r2SCAN+rVV10 with HSE06 band edges gives Cu(111) on top of ε-GaSe(0001) (remark: this method failed a lab check: a barrier's change between two metals on one substrate) an n-type SBH of 0.445 eV and a p-type SBH of 1.34 eV. Experimentally, Cu on GaSe has a Schottky barrier for holes of 0.68 eV (single crystal, internal photoemission).